- MoO₈V₂ (space group Cmm2), free holes: HSE06 + spin-orbit coupling thermopower at 600 K for a doping level of 1e+18 cm⁻³ 728 μV/K, thermopower at 600 K for a doping level of 1e+19 cm⁻³ 530 μV/K, thermopower at 600 K for a doping level of 1e+20 cm⁻³ 332 μV/K, thermopower at 600 K for a doping level of 1e+21 cm⁻³ 139 μV/K